* Hf3SnO8 [I-42m], ion: Cu, by: interstitial, directions: 1: r2SCAN (on a learned potential's structures, which DFT didn't relax again where its forces were small, with any size correction from that potential's own relaxations) migration barrier for interstitial Cu along the easiest path 0.721 eV
* silicon carbide (SiC) [No. 62], ion: Cu, by: interstitial, directions: 1: r2SCAN (on a learned potential's structures, which DFT didn't relax again where its forces were small, with any size correction from that potential's own relaxations) migration barrier for interstitial Cu along the easiest path 1.41 eV